Task: estimate the r²SCAN+rVV10 result for SnCaSr2S4 (space group P2/m).
Answer: incompressibility 58 GPa

Q: What does r²SCAN+rVV10 give for Sn2GaSb (space group R3m)?
A: The incompressibility is 48 GPa.